crystal, space group, functional, net moment [μB/formula unit]
SbAsSe4, P-3m1, r²SCAN+rVV10, 0.00
HfBeSi, P63/mmc, r2SCAN, 0.00
CoF6Lu, "P-1, no. 2", r²SCAN+U, 0.00
B2Na3O6Sc, "P2_1/c, no. 14", r2SCAN, 0.00